Calculated properties

formula	space group	theory	isochoric molar heat capacity at 50 K [J/(mol K)]	isochoric molar heat capacity at 100 K [J/(mol K)]	isochoric molar heat capacity at 200 K [J/(mol K)]	isochoric molar heat capacity at 298 K [J/(mol K)]	isochoric molar heat capacity at 600 K [J/(mol K)]	isochoric molar heat capacity at 1000 K [J/(mol K)]
Cs₂AgVS₄	Fddd, No. 70	r²SCAN+rVV10	82.4	127.2	167.2	182.4	194.4	197.6